Computed values

monoclinic LiAuF4 (C2/c) by r2SCAN => r2SCAN band gap without spin-orbit coupling 2.68 eV
orthorhombic MgAu5Zn6 (Immm) by r2SCAN => bare plasma frequency ω_pl 6.97 eV, Fermi velocity v_F (rms) 11.4 ×10⁵ m/s, ρλ 12.2 ×10⁻¹⁶ Ω m², lowest plasma frequency ω_p 6.86 eV, maximum plasma energy ħω_p 7.11 eV, resistivity scaling figure of merit ρλ for the best axis 11.8 ×10⁻¹⁶ Ω m²
cubic ordered Ga0.25Al0.75N (P-43m), -0.75% (111) biaxial strain by r2SCAN => volume 10.5 Å³ per atom
monoclinic Sr3USc2As6 (C2/m) by r2SCAN+rVV10 => main component V_zz of the EFG tensor at Sc 0.24 ×10²¹ V/m², EFG asymmetry parameter η at the Sc site 0.10, absolute value of eQV_zz/h at the scandium nucleus 1.29 MHz, highest ν_NQR(Sc) 0.276 MHz
orthorhombic ZrGaAl6 (Cmmm) by r2SCAN => elastic constant C44 32.8 GPa, elastic constant C55 79.1 GPa, elastic constant C66 68.8 GPa
cubic InCr4Se8 (F-43m) by r2SCAN => minimum Cr–Se interatomic distance 2.49 Å, minimum In–Se interatomic distance 2.57 Å
C5H5ClIAs (P21/m) by r2SCAN+D3(BJ)-ATM (remark: doubtful) => hole effective mass (harmonic mean over directions) 3.110 mₑ
antiperovskite Mn4N (Pm-3m) by r2SCAN => absorption cross section per unit volume of a small sphere in water from 400 to 700 nm 14 μm²/μm³, absorption cross section per unit volume of a small sphere in water from 700 to 1350 nm 5.2 μm²/μm³